DFT results

With r2SCAN, we obtain for orthorhombic Mn$_{6}$C (Cmcm, no. 63) a unit-cell volume (56 atoms) of 686.6 Å³.
Calculations on monoclinic Y$_{6}$CrGe (P2$_{1}$/m, no. 11) with r2SCAN yield a unit-cell volume (16 atoms) of 466.4 Å³.
Calculations on tetragonal Zn$_{2}$Pb$_{3}$Te$_{5}$ (I-4m2, no. 119) with PBEsol yield a cell volume V of 752.1 Å³ and a number of atoms in the cell of 20.
With PBEsol, we obtain for orthorhombic Y$_{2}$AlSi (Amm2, no. 38) a cell volume (8 atoms) of 182.1 Å³.
With r²SCAN0, we obtain for cubic Ca$_{2}$ZnGe (Fm-3m, no. 225) a unit cell volume (16 atoms) of 385.7 Å³.
With PET-MAD-S 1.6 (machine-learned potential), we obtain for L12 NbRh$_{3}$ a volume of the conventional unit cell (4 atoms) of 57.82 Å³.
Calculations on triclinic AgPbF$_{6}$ (P-1, no. 2) with LDA (remark: doubtful: it relaxed to a cell whose proportions differ from the given one's by over 8%) yield a unit cell volume of 110.3 Å³, a number of atoms in the cell of 8 and a volume per atom of 13.79 Å³.
Calculations on HgO (P42/ncm) with rev-vdW-DF2 yield a cell volume of 149.0 Å³ and a number of formula units Z of 4.
Calculations on Li2ZnSiS4 (Pmn21) with PBEsol+D3 yield a unit cell volume of 298.8 Å³ and a number of atoms in the cell of 16.
With HSE06, we obtain for trigonal CaLaNi$_{2}$As$_{2}$ (P-3m1, no. 164) a volume of the unit cell of 119.0 Å³ and a number of formula units Z of 1.
Calculations on MgGa2Al2O7 (P21/m) with r2SCAN yield a unit cell volume (Z = 2) of 241.4 Å³.
Calculations on rhombohedral BiMgIn$_{2}$O$_{6}$ (R3, no. 146) with r2SCAN yield a cell volume V (hexagonal axes) of 384.6 Å³ and a number of formula units Z of 3.